Calculated properties

Mo2GeC [P63/mmc] by DFT (r2SCAN) => real permittivity ε′ at 633 nm -11, ε″(633 nm) 25
MgAu4In [Cmmm] by DFT (r2SCAN) => real permittivity ε′ at 633 nm -17, ε″(633 nm) 9.7